Simulation summary

Pd8Au2Sn (C2/m) by r2SCAN → average partial charge on palladium by Bader partitioning -0.08 e, average partial charge on gold by Bader partitioning -0.14 e, average partial charge on tin by Bader partitioning 0.95 e
ScZr3Ni2 (Pmc21) by r2SCAN → average partial charge on scandium by Bader partitioning 1.44 e, average partial charge on zirconium by Bader partitioning 0.85 e, average partial charge on nickel by Bader partitioning -2.00 e
alpha-gold monoselenide by r²SCAN+rVV10 → average partial charge on gold by Bader partitioning 0.09 e, average partial charge on selenium by Bader partitioning -0.09 e
InCuBa3 (C2/m) by r2SCAN → average partial charge on barium by Bader partitioning 0.89 e, average partial charge on copper by Bader partitioning -0.94 e, average partial charge on indium by Bader partitioning -1.64 e
CuRhSrAs2 (I-4m2) by r2SCAN → average partial charge on strontium by Bader partitioning 1.43 e, average partial charge on rhodium by Bader partitioning -0.40 e, average partial charge on copper by Bader partitioning 0.18 e, average partial charge on arsenic by Bader partitioning -0.60 e
Ga2Ru2LaC (P4/mmm) by r2SCAN → average partial charge on lanthanum by Bader partitioning 1.48 e, average partial charge on ruthenium by Bader partitioning -0.14 e, average partial charge on gallium by Bader partitioning -0.10 e, average partial charge on carbon by Bader partitioning -1.01 e
CoZrSc2 (P4/mmm) by r2SCAN → average partial charge on scandium by Bader partitioning 1.27 e, average partial charge on zirconium by Bader partitioning -0.66 e, average partial charge on cobalt by Bader partitioning -1.89 e
CsHS2O6F2 (C2/c) by r2SCAN → average partial charge on cesium by Bader partitioning 0.95 e, average partial charge on hydrogen by Bader partitioning 0.68 e, average partial charge on sulfur by Bader partitioning 4.05 e, average partial charge on oxygen by Bader partitioning -1.38 e, average partial charge on fluorine by Bader partitioning -0.73 e
KLiSr2I6 (R3) by r²SCAN+rVV10 → average partial charge on potassium by Bader partitioning 0.82 e, average partial charge on lithium by Bader partitioning 0.92 e, average partial charge on strontium by Bader partitioning 1.56 e, average partial charge on iodine by Bader partitioning -0.81 e
Zn2IrLa8 (C2/m) by r2SCAN → average partial charge on lanthanum by Bader partitioning 0.71 e, average partial charge on iridium by Bader partitioning -2.44 e, average partial charge on zinc by Bader partitioning -1.61 e
Rb2PaF6 (P42/mnm) by r2SCAN → average partial charge on rubidium by Bader partitioning 0.92 e, average partial charge on protactinium by Bader partitioning 2.88 e, average partial charge on fluorine by Bader partitioning -0.79 e
Ni2VP3 (Pmc21) by r2SCAN → average partial charge on vanadium by Bader partitioning 1.21 e, average partial charge on nickel by Bader partitioning 0.18 e, average partial charge on phosphorus by Bader partitioning -0.52 e
TaSeS2 (Pnma) by r2SCAN → average partial charge on tantalum by Bader partitioning 2.06 e, average partial charge on selenium by Bader partitioning -0.44 e, average partial charge on sulfur by Bader partitioning -0.81 e
Tl3SbCl6 (P21/c) by r²SCAN+rVV10 → average partial charge on thallium by Bader partitioning 0.76 e, average partial charge on antimony by Bader partitioning 1.70 e, average partial charge on chlorine by Bader partitioning -0.66 e
NiW3P4 (Pm) by r2SCAN → average partial charge on tungsten by Bader partitioning 0.95 e, average partial charge on nickel by Bader partitioning 0.26 e, average partial charge on phosphorus by Bader partitioning -0.78 e
AlCu2Se2S (Cc) by r2SCAN → average partial charge on copper by Bader partitioning 0.53 e, average partial charge on aluminum by Bader partitioning 2.24 e, average partial charge on selenium by Bader partitioning -1.10 e, average partial charge on sulfur by Bader partitioning -1.11 e